DFT results

According to DD-RSH-CAM, C on O's site in cubic La2O3 [Ia-3] has a transition level above valence band (-1/-2) of 4.76 eV and a transition level below conduction band (-1/-2) of 1.46 eV. At the HSE06 level, the (01-12) surface of MnSn(BO3)2 [R-3] (ending in half a plane of O over half a plane of B2O2, half a plane of O and MnSn, from the bulk band edges) shows a surface electron affinity of 3.66 eV. According to r2SCAN, copper selenate [C2/c] (temp. 600 K) has a frequency below which heat is carried in 100 nm grains (50%) of 55 cm-1 and a frequency below which heat is carried in 100 nm grains (90%) of 228 cm-1. According to r2SCAN, chalcopyrite CuGaSe2 [I-42d] has a mean phonon frequency (Cu) of 120 cm-1, a mean phonon frequency (Ga) of 173 cm-1 and a mean phonon frequency (Se) of 164 cm-1. At the r2SCAN+rVV10 level, As2Te6 [I213] (no spin) shows a density of 4.95 g/cm³ and a cohesive energy of 2.46 eV/atom. According to r2SCAN+rVV10, C10H14CuIS2 [C2/m] has a field gradient Vzz (Cu) of -1.23 ×10²¹ V/m², a field gradient's asymmetry (Cu) of 0.65, a quadrupole coupling size (Cu) of 6.54 MHz, a highest NQR line (Cu) of 3.49 MHz, a field gradient Vzz (S) of -23.0 ×10²¹ V/m² and a field gradient's asymmetry (S) of 0.63. According to r2SCAN+rVV10, a Pt(001) coating on β-YF3-structured YF3(001) has a spacing of 2.21 Å. According to r2SCAN+rVV10, La6Si2BiTe3 [C2/m] has a wavelength (dip in reflectance) of 630 nm and a reflectance (dip in reflectance) of 31 %.